DFT results

In the lab, Bi4Ti3O12 (phase not stated) shows a refractive index of 2.59 (single crystal) and a refractive index of 2.6725 (at 589 nm). According to DFT (r2SCAN), Bi₄Ti₃O₁₂ (BIT) in Aea2, orthorhombic has a refractive indices for light polarised (along a) of 2.561, a refractive indices for light polarised (along b) of 2.459 and a refractive indices for light polarised (along c) of 2.468.

At the r2SCAN+rVV10 level, MgSnSiO₅ in Pnma, orthorhombic shows a magnetic moment of 0.0 μB/atom.

At the hybrid DFT (HSE06) level, RbMgScBr₆ in P-31c, trigonal shows a computed band gap of 4.8 eV.

At the r2SCAN+rVV10 level, Cs(C₂HO₄)(C₂H₂O₄)·2H₂O in P-1, triclinic shows a mean Bader basin volume (Cs) of 33.1 Å³, a mean Bader basin volume (H) of 1.5 Å³, a mean Bader basin volume (C) of 4.7 Å³ and a mean Bader basin volume (O) of 16.5 Å³.

According to HSE06 + SOC, the interface of AlP₀.₅₆₂₅Sb₀.₄₃₇₅ with Al₀.₅Ga₀.₅As on GaAs(001) has an electron barrier from the first layer into the second of 0.415 eV, a hole barrier from the first layer into the second of 0.307 eV, a computed first layer's gap of 1.23 eV and a computed second layer's gap of 1.96 eV.

According to DFT (r2SCAN), NaSm(SeO3)(SeO4) in P21/c has an electron density of states mass of 2.4 m_e, an effective density of conduction states at 300 K of 9.3e+19 per cm³, a distance to the next conduction band of 0.26 eV, a hole mass of 5.7 m_e, a hole density of states mass of 4.8 m_e and an effective density of valence states at 300 K of 2.6e+20 per cm³.

According to Boltzmann equation in r2SCAN, triclinic CaSi₂O₅ has a share of the lattice thermal conductivity that is tunnelling between modes at 300 K by the Boltzmann equation in r2SCAN of 10.90 %, a ratio of the best direction's lattice thermal conductivity to the worst's at 300 K by the Boltzmann equation in r2SCAN of 2.10, a lattice thermal conductivity in its worst direction at 300 K by the Boltzmann equation in r2SCAN of 4.20 W/(m K), a mean width of the phonons, as a share of their frequency, in r2SCAN at 300 K of 1.3 % and a mean lattice thermal conductivity at 300 K by the Boltzmann equation in r2SCAN of 6.72 W/(m K).

At the PET-OMat-S (machine-learned potential) level, Mg₂ZnCoF₈ in P-1, triclinic (+3.38% shear deformation between [100] and [001]) shows an energy relative to the unstrained cell of 2.887 meV/atom and a shear stress of 2.326 GPa.